Crystal  Symmetry  Functional  Result
CaZrTeO6  P312  PBEsol  unit-cell volume (9 atoms) 122.7 Å³; volume per atom 13.64 Å³
europium scandium oxide EuScO3  R-3, rhombohedral  r2SCAN  unit-cell volume (hexagonal axes) 404.1 Å³; number of formula units Z 6
indium aluminum nitride InAl5N6  Cm, monoclinic  PBEsol  unit-cell volume (Z = 2) 269.1 Å³
ordered W0.5Mo0.5O3  Pc, monoclinic  r2SCAN  unit-cell volume (16 atoms) 211.2 Å³; volume per atom 13.20 Å³
D022 Pd3Ta  -  EAM (force field)  unit-cell volume (Z = 2) 125.9 Å³; volume per atom 15.73 Å³
aluminum indium gallium nitride AlInGa4N6  Cm, monoclinic  GFN1-xTB (tight binding)  unit-cell volume 322.9 Å³; number of formula units Z 2
CaF2-type CoSi2  -  SCAN  unit-cell volume 149.9 Å³; number of formula units Z 4
indium gallium phosphide InGa2P3  Imm2, orthorhombic  rev-vdW-DF2  unit-cell volume (12 atoms) 270.5 Å³
strontium barium osmium oxide SrBaOsO4  I4mm, tetragonal  PBEsol  unit-cell volume (14 atoms) 198.4 Å³; volume per atom 14.17 Å³
YRu2Zn20  Fd-3m  r2SCAN  unit-cell volume 2782 Å³; number of formula units Z 8
V3MoSe2Te6  P3m1  SCAN+rVV10  unit-cell volume (Z = 1) 291.0 Å³; volume per atom 24.25 Å³
Cu2Al5  I4/mmm  PBEsol  unit-cell volume 203.9 Å³; number of atoms in the cell 14; volume per atom 14.57 Å³